We ran r2SCAN+D4 on orthorhombic InVO$_4$ and found that its cell volume V (24 atoms) is 321.8 Å³.

When hexagonal Zr$_2$Ir$_2$InAl (P$\bar{6}$m2) is calculated with r2SCAN, the unit cell volume (6 atoms) is 106.3 Å³.

We ran LDA on tetragonal CsKMgSe$_2$ (P$\bar{4}$m2) and found that its unit cell volume is 160.4 Å³, its number of formula units Z is 1 and its volume per atom is 32.07 Å³.

When Nb is calculated with RPBE, the conventional cell volume is 36.75 Å³, the number of atoms in the cell is 2 and the volume per atom is 18.38 Å³.

We ran LAK on WO3 (Pm-3m) and found that its cell volume V is 55.73 Å³ and its number of atoms in the cell is 4.

When hexagonal LiMoN$_2$ (P6$_3$/mmc) is calculated with r2SCAN, the conventional cell volume is 76.00 Å³ and the number of formula units Z is 2.

We ran PET-OMat-S (machine-learned potential) on monoclinic Ni$_3$AlAg$_2$Cu$_9$ (Cm) and found that its conventional cell volume is 377.4 Å³ and its number of atoms in the cell is 30.

We ran PBEsol on Cd2PbGeAs4 (I-4) and found that its conventional cell volume is 436.0 Å³ and its number of atoms in the cell is 16.

We ran PBE on trigonal Ge$_3$Sn$_2$C$_3$ (P3m1) and found that its cell volume V is 135.9 Å³ and its number of atoms in the cell is 8.

When monoclinic CrSb$_2$Se$_4$ (C2/m) is calculated with r2SCAN+rVV10, the unit cell volume is 713.7 Å³ and the number of formula units Z is 4.

When monoclinic SrCaRu$_4$Ga$_{10}$ (C2/m) is calculated with HISS, the conventional cell volume is 578.8 Å³ and the number of formula units Z is 2.

When beta1-Cu$_3$Al (Fm$\bar{3}$m) is calculated with SevenNet-0 (machine-learned potential), the unit-cell volume (Z = 4) is 198.4 Å³ and the volume per atom is 12.40 Å³.